Simulation summary

formula, space group, theory, E_above_hull [meV/atom], cohesive energy per atom [eV per atom], density [g/cc], ΔH_f (incl. SOC) [eV per atom]
Cl8LaTl5, I-4, r²SCAN+rVV10, 9, 3.58, 6.04, -1.626